orthorhombic Sr₆Ir(CN₂)₂N₃ (P2₁2₁2)
functional: r2SCAN
band gap pressure coefficient: -5.9 meV/GPa
computed band gap volume deformation potential: 0.37 eV
computed derivative of the smallest direct gap with respect to ln V: 0.26 eV
d ln μ/d ln V of the magnetic moment μ: 0.21
hydrostatic bulk modulus: 63.4 GPa

CuCoV2O7 (P1)
functional: r2SCAN+U
C45: 3.6 GPa
C46: 9.5 GPa
C56: -4.3 GPa

hexagonal LaNiSb (P6₃/mmc), point defect Bi_{Sb}, sublattice concentration 1/8
functional: rev-vdW-DF2
remark: doubtful: it includes the strain energy of another functional's geometry
energy of substitution: 0.8 eV

monoclinic tellurium dioxide (TeO₂) (C2/c), 300 K
functional: r2SCAN+rVV10
50% quantile of the κ_L-weighted phonon frequency distribution: 59 cm-1
90% quantile of the κ_L-weighted phonon frequency distribution: 274 cm-1

CdS0.75Se0.25/InAs0.0625P0.9375 on InP(110)
functional: HSE06 + SOC
valence-band offset (CdS₀.₇₅Se₀.₂₅ minus InAs₀.₀₆₂₅P₀.₉₃₇₅): -0.749 eV
computed E_g(CdS₀.₇₅Se₀.₂₅): 1.855 eV
computed E_g(InAs₀.₀₆₂₅P₀.₉₃₇₅): 1.313 eV

rhombohedral CuNbO₃ (R3̄c)
functional: r2SCAN
B_0: 229 GPa

trigonal Sc₂S (P3̄m1), uniaxially strained by +3.6% along [11̄00], zero transverse strain
functional: PET-MAD-S 1.6 (machine-learned potential)
lowest Γ-point phonon frequency excluding acoustic modes (imaginary reported as negative): 107.4 cm-1

trigonal Nb₃SeI₃Br₄ (P3m1), 600 K
functional: r2SCAN+rVV10
a-axis lattice thermal conductivity of a single 100 nm grain: 1.5 W/(m·K)
lattice thermal conductivity along the b axis within a single 100 nm grain: 1.5 W/(m·K)
lattice thermal conductivity along the c axis within a single 100 nm grain: 0.33 W/(m·K)

monoclinic Ag₁₁V₁₂IF₇₂ (Cm), NSP calculation
functional: r2SCAN
ΔH_f: -2.5 eV per atom

orthorhombic Ag₂NiF₅ (Pbam)
functional: r2SCAN+U
ρλ along the worst axis: 329 ×10⁻¹⁶ Ω m²
charge-current spin polarization P_j: -100 %

tetragonal ordered Ge₀.₅Si₀.₅C (P4̄m2), +2.4% (001) biaxial strain
functional: PBEsol
remark: without LO-TO splitting
highest Γ-point phonon frequency: 741 cm-1

orthorhombic Ca2Si (Pnma), B on Si's site
functional: r2SCAN with HSE06 band edges
PL band width W(300 K) for hole capture by the -1 state: 0.22 eV

KNaBi2Ti4O12 (Amm2)
functional: HSE06
computed E_gap with SO coupling: 3.72 eV

orthorhombic FeRhPt₄ (Amm2), using the FeRhNi₄ cell parameters
functional: PBEsol+DMFT
largest lasting magnetic moment of any d shell in the paramagnetic regime: 1.768 μ_B
largest instantaneous d-electron local moment: 2.321 μ_B

tetragonal ScMg₂Sb (P4/mmm)
functional: r2SCAN
average volume per atom: 22 Å³/atom

triclinic Ca₃Al₂TiSi₃O₁₃F₂ (P1̄)
functional: r2SCAN
hull distance: 4 meV/atom
crystal binding energy relative to isolated atoms: 6.35 eV per atom
crystallographic density D_x: 3.47 g/cm³

orthorhombic LiCu₃ (Pmm2)
functional: HISS
average DOS within approximately ±0.2 eV of the Fermi level: 0.212 states/eV per atom

Mn5AuS8 (F-43m)
functional: r2SCAN + SOC
Au orbital magnetic moment (spin quantization axis along a): 0.070 μ_B

rutile tin dioxide (P4₂/mnm), point defect N_{O}, Δμ at the growth limit of lowest defect ΔH_f
functional: r2SCAN with HSE06 band edges
remark: further charges may be stable
defect formation energy at the valence band maximum (q = 0): 2.72 eV
defect formation energy at the valence band maximum (q = -1): 5.26 eV

trigonal MgNiCoF₆ (P3̄1c)
functional: HSE06
computed lowest direct bandgap: 5.22 eV

rhombohedral Ba₆SnNb₄O₁₈ (R3̄m), point defect N_{O}, Wyckoff position 18h (0.16, 0.84, 0.69)
functional: r2SCAN with HSE06 band edges
zero-phonon line for electron capture in charge state 0: 3.09 eV
relaxation energy E_rel (electron capture, initial charge 0): 1.27 eV
average vibrational quantum for electron capture by a centre of charge 0: 54 meV
lower bound on the Huang–Rhys factor S for electron capture in charge state 0: 23.7
peak emission energy E_em for electron capture at charge 0 (if radiative): 1.82 eV

monoclinic CsTlThTe₃ (P2₁/m)
functional: r2SCAN+rVV10
Cs 5p electron count per atom (filled states): 6.0
centroid of the occupied Cs 5p PDOS (E_VBM = 0): -8.91 eV
Tl 6s electron count per atom (filled states): 1.8
centroid of the occupied Tl 6s PDOS (E_VBM = 0): -4.84 eV
Tl 6p electron count per atom (filled states): 1.4
Th 6d electron count per atom (filled states): 2.4

tetragonal CaCuGeSi₂ (I4mm), using the CaPtGeSi₂ cell parameters
functional: HSE03
computed energy gap: 0.0 eV

cubic Sr₄MgNb₃O₁₂ (Im3̄m)
functional: r2SCAN
DOS at the Fermi level: 0.27 per eV per atom

tetragonal Ag₂PdF₄ (I4/mmm)
functional: HSE06
computed lowest direct bandgap: 3.64 eV
computed E_gap with SO coupling: 3.24 eV

BaCa3S4 (P63/mmc)
functional: r2SCAN and r2SCAN+rVV10
highest polar LO phonon frequency: 337 cm-1

monoclinic Hg₂CdTe₃ (Cc), electrons in the conduction band
functional: HSE06 + SOC
(S²σ/τ)_max at T = 300 K: 0.52 ×10¹⁰ W/(m K² s)
(S²σ/τ)_max at T = 600 K: 1.7 ×10¹⁰ W/(m K² s)
(S²σ/τ)_max at T = 900 K: 3.4 ×10¹⁰ W/(m K² s)

Ba5Eu (Cmmm)
functional: r2SCAN
average Ba Bader charge: 0.21 e
average Eu Bader charge: -1.03 e

tetragonal KNaPrTaO₅ (P4/nmm)
functional: r2SCAN
remark: 4f levels left out
hull distance: 0.0 meV/atom
crystallographic density D_x: 5.60 g/cm³
spin-orbit-corrected formation energy per atom: -2.944 eV per atom

monoclinic CoIr₆B₃ (P2₁/m)
functional: r2SCAN
magnitude of the spin contribution to the cobalt magnetic moment in the presence of SOC: 2.09 μ_B
spin contribution to the total magnetic moment with SOC: 2.41 μB per formula unit

tetragonal MgWRh₂ (P4/mmm)
functional: r2SCAN
C11: 364 GPa
C12: 89.1 GPa
C13: 131 GPa
C33: 221 GPa
C44: 124 GPa
C66: 80.9 GPa

CaMgSe2 (R3m)
functional: r2SCAN shifted to the HSE06 gap
direct absorption onset at α = 1 μm⁻¹: 3.43 eV
computed onset–gap separation (E_onset − E_gap): 0.38 eV
direct absorption onset at α = 10 μm⁻¹: 3.56 eV
direct contribution to the absorption coefficient at 589 nm: 0.00 per μm
ideal solar conversion efficiency of a 0.5 micron thick PV cell without phonon-assisted absorption: 1.4 %